r2SCAN run on Na4Mg3Sb2O10 (C2) finished: unit cell volume = 444.2 Å³, number of atoms in the cell = 38
LDA run on dolomite (CaMgC2O6) finished: volume of the conventional unit cell (hexagonal axes, 30 atoms) = 305.9 Å³, volume per atom = 10.20 Å³
PBEsol run on fcc Cu finished: unit cell volume (4 atoms) = 45.79 Å³, volume per atom = 11.45 Å³
HSE06 run on ZrTiO4 (Pmc21, no. 26) finished: unit cell volume = 222.3 Å³, number of atoms in the cell = 12, volume per atom = 18.52 Å³
HSE06 run on Sr3Al3Ge2TaO14 (P321, no. 150) finished: unit-cell volume (Z = 1) = 303.3 Å³, volume per atom = 13.19 Å³
r2SCAN run on HfSc3Ga4Sb4 (I4mm, no. 107) finished: volume of the unit cell (24 atoms) = 526.0 Å³
SevenNet-0 (machine-learned potential) run on HfZrTiNi4As3P (Pm) finished: conventional cell volume (Z = 1) = 169.7 Å³
r2SCAN+rVV10 run on Ga2GeTe (I-42d, no. 122) finished: volume of the conventional unit cell (16 atoms) = 418.2 Å³
B3LYP run on RuO2 (Pa-3, no. 205) finished: unit cell volume (Z = 4) = 117.8 Å³
PET-MAD-S 1.6 (machine-learned potential) run on MoSi5C6 (P3m1, no. 156) finished: unit cell volume = 128.9 Å³, number of formula units Z = 1, volume per atom = 10.74 Å³
PET-MAD-S 1.6 (machine-learned potential) run on Au5Bi (R32, no. 155) (remark: doubtful: it relaxed to a cell whose proportions differ from the given one's by over 8%) finished: unit cell volume (hexagonal axes, 18 atoms) = 349.5 Å³
SevenNet-0 (machine-learned potential) run on scheelite-type YVO4 finished: unit cell volume = 293.9 Å³, number of atoms in the cell = 24
r2SCAN run on Na2CaTiO4 (I-42m, no. 121) finished: cell volume (16 atoms) = 245.0 Å³, volume per atom = 15.31 Å³
SevenNet-0 (machine-learned potential) run on ZnGeP2 (P-4m2, no. 115) finished: volume of the conventional unit cell (4 atoms) = 81.90 Å³, volume per atom = 20.48 Å³
r2SCAN run on Ge3SnSiC3 (Cm, no. 8) finished: volume of the unit cell (16 atoms) = 236.7 Å³
MACE-MPA-0 (machine-learned potential) run on bcc Au finished: volume of the conventional unit cell (2 atoms) = 36.42 Å³, volume per atom = 18.21 Å³
rVV10 run on GeSi2C2 (R3m, no. 160) finished: unit-cell volume (hexagonal axes) = 410.1 Å³, number of formula units Z = 6, volume per atom = 13.67 Å³
r2SCAN+rVV10 run on SnS (P213) finished: cell volume = 625.0 Å³, number of formula units Z = 12
r2SCAN+rVV10 run on Na3Ac2UTe6 (C2/m, no. 12) finished: unit-cell volume (24 atoms) = 845.0 Å³
r2SCAN+U run on Bi2NiO6 (P42/mnm, no. 136) finished: volume of the unit cell (Z = 2) = 227.0 Å³, volume per atom = 12.61 Å³
PET-OMat-S (machine-learned potential) run on La2RhGe (Amm2, no. 38) finished: unit cell volume = 205.0 Å³, number of atoms in the cell = 8
LDA run on Rb3FeH6 (Fm-3m) finished: unit cell volume (Z = 4) = 580.1 Å³
PBE run on Hf5ScFeSb2 (Amm2) finished: unit-cell volume (18 atoms) = 376.8 Å³
GFN1-xTB (tight binding) run on AgBr (F-43m, no. 216) finished: cell volume V = 253.0 Å³, number of atoms in the cell = 8, volume per atom = 31.63 Å³